rhombohedral zinc indium sulfide, two-dimensional structure, number of layers: 2 by PBE+D3(BJ) => cleavage energy 0.67 J/m2
orthorhombic WMoSe4 in Pmma, two-dimensional structure, number of layers: 2 by SevenNet-0+D3(BJ) (machine-learned potential) => cleavage energy 0.56 J/m2